Computed values

Compound  Space group  Functional  Total magnetic moment [μB per formula unit]
FeRhCaGe₂  I4̄m2, #119  vdW-DF-cx  0.44